Crystal & Space group & Method & Result \\
\hline
tungsten bronze K2LaTa5O15 & - & DFT-r2SCAN & magnitude of the La quadrupole coupling constant 4.99 MHz; La NQR frequency ν_NQR (highest line) 1.07 MHz \\
Cs2LaGdO4 & P-3m1, no. 164 & DFT-r2SCAN & magnitude of the La quadrupole coupling constant 81.7 MHz; La NQR frequency ν_NQR (highest line) 17.5 MHz; Vzz at the Gd nucleus 24.5 ×10²¹ V/m²; electric field gradient asymmetry η at the gadolinium nucleus 0.00; magnitude of the Gd quadrupole coupling constant 754 MHz; Gd NQR frequency ν_NQR (highest line) 377 MHz \\
LaPd2Au10 & Fmmm, no. 69 & DFT-r2SCAN & magnitude of the Pd quadrupole coupling constant 103 MHz; Pd NQR frequency ν_NQR (highest line) 27.7 MHz \\
ZrCoNiSi2 & I-4m2, no. 119 & DFT-r2SCAN & magnitude of the Co quadrupole coupling constant 5.80 MHz; Co NQR frequency ν_NQR (highest line) 1.24 MHz; Vzz at the Ni nucleus 0.19 ×10²¹ V/m²; electric field gradient asymmetry η at the nickel nucleus 0.18; magnitude of the Ni quadrupole coupling constant 0.746 MHz; Ni NQR frequency ν_NQR (highest line) 0.375 MHz \\
HgTi(AsO4)2 & C2/m, no. 12 & DFT-r2SCAN & magnitude of the As quadrupole coupling constant 14.8 MHz; As NQR frequency ν_NQR (highest line) 7.84 MHz \\
Ge(SO4)2·2H2O & P21/c, no. 14 & r2SCAN+rVV10 & magnitude of the S quadrupole coupling constant 8.32 MHz; S NQR frequency ν_NQR (highest line) 4.35 MHz \\
TaPd5Al & P4/mmm, no. 123 & DFT-r2SCAN & magnitude of the Al quadrupole coupling constant 0.767 MHz; Al NQR frequency ν_NQR (highest line) 0.230 MHz \\
CaCuZnGa2 & I-4m2, no. 119 & DFT-r2SCAN & magnitude of the Cu quadrupole coupling constant 0.751 MHz; Cu NQR frequency ν_NQR (highest line) 0.375 MHz; Vzz at the Zn nucleus -0.33 ×10²¹ V/m²; electric field gradient asymmetry η at the zinc nucleus 0.00; magnitude of the Zn quadrupole coupling constant 0.961 MHz; Zn NQR frequency ν_NQR (highest line) 0.288 MHz \\